Computed values

At the Boltzmann equation in r2SCAN level, Mg2ZnS3 (Cc) shows a ratio of the best direction's lattice thermal conductivity to the worst's at 300 K by the Boltzmann equation in r2SCAN of 1.20, a lattice thermal conductivity in its worst direction at 300 K by the Boltzmann equation in r2SCAN of 11.67 W/(m K), a mean width of the phonons, as a share of their frequency, at 300 K by the Boltzmann equation in r2SCAN of 0.87 % and a mean lattice thermal conductivity in r2SCAN at 300 K of 12.9 W/(m K).
At the Boltzmann equation in r2SCAN level, Mn4SrO8 (C2/m, No. 12) (remark: without scattering by spins) shows a ratio of the best direction's lattice thermal conductivity to the worst's at 300 K by the Boltzmann equation in r2SCAN of 3.09, a lattice thermal conductivity in r2SCAN at 300 K in the worst direction of 4.89 W/(m K) and a mean lattice thermal conductivity at 300 K by the Boltzmann equation in r2SCAN of 9.43 W/(m K).
At the Boltzmann equation in r2SCAN level, Mg3ZnSe4 (P-43m) shows a ratio of the best direction's lattice thermal conductivity to the worst's at 300 K by the Boltzmann equation in r2SCAN of 1.00, a lattice thermal conductivity in its worst direction at 300 K by the Boltzmann equation in r2SCAN of 16.23 W/(m K), a mean width of the phonons, as a share of their frequency, in r2SCAN at 300 K of 0.8 % and a mean lattice thermal conductivity at 300 K by the Boltzmann equation in r2SCAN of 16.23 W/(m K).
According to Boltzmann equation in r2SCAN, LuLiTe2 (P3m1, No. 156) has a ratio of the best direction's lattice thermal conductivity to the worst's at 300 K by the Boltzmann equation in r2SCAN of 1.69, a lattice thermal conductivity in its worst direction at 300 K by the Boltzmann equation in r2SCAN of 3.07 W/(m K), a mean width of the phonons, as a share of their frequency, in r2SCAN at 300 K of 1.7 % and a mean lattice thermal conductivity at 300 K by the Boltzmann equation in r2SCAN of 4.48 W/(m K).
According to Boltzmann equation in r2SCAN, pyrochlore Ru2Lu2O7 (remark: without scattering by spins) has a ratio of the best direction's lattice thermal conductivity to the worst's at 300 K by the Boltzmann equation in r2SCAN of 1.00, a lattice thermal conductivity in its worst direction at 300 K by the Boltzmann equation in r2SCAN of 3.35 W/(m K) and a mean lattice thermal conductivity in r2SCAN at 300 K of 3.35 W/(m K).
According to Boltzmann equation in r2SCAN, FeLa3O6 (Cmc21, No. 36) (remark: without scattering by spins) has a ratio of the best direction's lattice thermal conductivity to the worst's at 300 K by the Boltzmann equation in r2SCAN of 1.61, a lattice thermal conductivity in its worst direction at 300 K by the Boltzmann equation in r2SCAN of 2.47 W/(m K) and a mean lattice thermal conductivity in r2SCAN at 300 K of 3.14 W/(m K).
At the Boltzmann equation in r2SCAN+rVV10 level, SnIn5Sb3Te (P1, No. 1) (remark: without scattering by electrons) shows a ratio of the best direction's lattice thermal conductivity to the worst's at 300 K by the Boltzmann equation in r2SCAN of 1.03, a lattice thermal conductivity in its worst direction at 300 K by the Boltzmann equation in r2SCAN of 5.59 W/(m K) and a mean lattice thermal conductivity at 300 K by the Boltzmann equation in r2SCAN of 5.69 W/(m K).